Simulation summary

Compound	Symmetry	Case	Functional	Remark	Result
CrRu3Zn2	P4/mmm	-	GGA-PBEsol	doubtful	density of states within about 0.4 eV of the Fermi level 1.066 states/eV per atom; largest spin moment on one atom 0.810 μB
Ti3ZnN2	P63/mmc	neutral N vacancy, 48-atom cell	HSE06	-	density of states within about 0.4 eV of the Fermi level 0.403 states/eV per atom
CuLa2Mg4Pt	Amm2	-	M11-L	-	density of states within about 0.4 eV of the Fermi level 0.536 states/eV per atom
La3Cu7Pd2	R-3m	-	LDA	-	density of states within about 0.4 eV of the Fermi level 0.587 states/eV per atom
Cd2Pd6Pt3Tl	C2/m	-	r2SCAN+rVV10+SOC	-	density of states within about 0.4 eV of the Fermi level 0.771 states/eV per atom
AlGa2Pt2	P-3m1	substitutional Sn on the Ga site, site fraction 1/18	GGA-PBEsol	-	density of states within about 0.4 eV of the Fermi level 0.201 states/eV per atom
C6Mo2Si3Zr	P3m1	-	r²SCAN	-	density of states within about 0.4 eV of the Fermi level 0.307 states/eV per atom
AgPS	Pnma	under 2 GPa	GGA-PBEsol	-	density of states within about 0.4 eV of the Fermi level 0.067 states/eV per atom
CoLa2Si	R3m	substitutional Ca on the La site (site 1 of 2), site fraction 1/14	vdW-DF2	-	density of states within about 0.4 eV of the Fermi level 1.131 states/eV per atom
Al6Cu5Ni	Cmmm	-	GGA-PBEsol	-	density of states within about 0.4 eV of the Fermi level 0.233 states/eV per atom
Mg2Rh2Sr	I4/mmm	substitutional Ca on the Mg site, 5.56% Ca-doped	HSE06	-	density of states within about 0.4 eV of the Fermi level 0.296 states/eV per atom
Ti3VAl2C2	P-3m1	Ta substituting for Ti (site 3 of 3), 16.7% Ta	GGA-PBEsol	-	density of states within about 0.4 eV of the Fermi level 0.431 states/eV per atom
NbCo4Al	F-43m	Ta substituting for Nb, 1 in 4	HSE06	-	density of states within about 0.4 eV of the Fermi level 0.249 states/eV per atom; spin polarisation near the Fermi level -33.83 %; net spin moment of the cell 24.39 μB; largest spin moment on one atom 1.970 μB
LiNiPd6Pt4	I4/mmm	-	LDA	-	density of states within about 0.4 eV of the Fermi level 1.460 states/eV per atom; spin polarisation near the Fermi level -9.25 %; largest spin moment on one atom 0.644 μB
Se8SnTaTi2	P3m1	-	rev-vdW-DF2	-	density of states within about 0.4 eV of the Fermi level 0.380 states/eV per atom
Hf2O7Ti2	C2/m	-	LDA (VWN)	-	density of states within about 0.4 eV of the Fermi level 0.503 states/eV per atom; spin polarisation near the Fermi level 84.68 %; largest spin moment on one atom 0.802 μB
Nb3S8W	Cm	substitutional vanadium on the Nb site (site 2 of 3), site fraction 1/9	LDA	-	density of states within about 0.4 eV of the Fermi level 0.571 states/eV per atom; spin polarisation near the Fermi level -0.52 %; largest spin moment on one atom 0.420 μB
Hf8C3N2	C2/m	Se substituting for C (site 2 of 2), 1 in 6	TM	-	density of states within about 0.4 eV of the Fermi level 0.453 states/eV per atom
C6H8As8S8	C2/m	under 3 GPa	TASK	doubtful: the cells may differ in a second way, such as a distortion that only some of them made, so their differences needn't come from the stated change	density of states within about 0.4 eV of the Fermi level 0.263 states/eV per atom
Hf6NbC7	R-3m	neutral C interstitial, 42-atom cell	r²SCAN	-	density of states within about 0.4 eV of the Fermi level 0.190 states/eV per atom
BPt2Rh4Sc2	I4/mmm	neutral Pt vacancy, 36 atoms per supercell	r²SCAN	-	density of states within about 0.4 eV of the Fermi level 0.651 states/eV per atom
Nb3SnS8	P-3m1	-	GGA-PBEsol	-	density of states within about 0.4 eV of the Fermi level 0.461 states/eV per atom
Au2Cu3Zn3	Pmmm	(1,1) superlattice	r²SCAN	-	density of states within about 0.4 eV of the Fermi level 0.278 states/eV per atom
C2N3Ti8	C2/m	-	WC	-	density of states within about 0.4 eV of the Fermi level 0.524 states/eV per atom